Computed values

At the r2SCAN+rVV10 level, Tl2TeCl6 (Fm-3m) shows a theoretical density of 4.97 g/cm³, a formation energy ΔEcp relative to the most competing phases of -45 meV atom⁻¹ and an atomization energy per atom of 2.71 eV/atom.
According to GW (G₀W₀@PBE), B2AsSb (R3m) has a theoretical minimum direct band gap of 2.134 eV.